DFT results

r2SCAN meta-GGA run on Pd7Ga2Sn [I4/mmm] finished: colour CIELAB (L*) = 81, colour CIELAB (a*) = -1, colour CIELAB (b*) = 2, colour CIELAB (C*) = 2
r2SCAN meta-GGA run on La5Mg2Ru3 [I213] finished: colour CIELAB (L*) = 80, colour CIELAB (a*) = 0.00, colour CIELAB (b*) = -1, colour CIELAB (C*) = 1
r2SCAN meta-GGA run on rhombohedral SrPdGaAl [#160] finished: colour CIELAB (L*) = 75, colour CIELAB (a*) = -1, colour CIELAB (b*) = 18, colour CIELAB (C*) = 18
r2SCAN meta-GGA run on orthorhombic Zr6Zn5In [#71] finished: colour CIELAB (L*) = 79, colour CIELAB (a*) = 0.00, colour CIELAB (b*) = 1, colour CIELAB (C*) = 1